DFT results

Q: What does r2SCAN+rVV10 give for R-3m PtCoO2(11-20) on Fm-3m TiN(100)?
A: The work of separation is 2.35 J/m², the minimum atom–atom distance between film and substrate is 1.91 Å and the work function of PtCoO2 minus that of TiN is 2.07 eV.

Q: What does r2SCAN+rVV10 give for P-6m2 WC(10-11) on Fm-3m Mg2Ge(111) (remark: this method failed a lab check: work of separation)?
A: The work of separation is 2.60 J/m².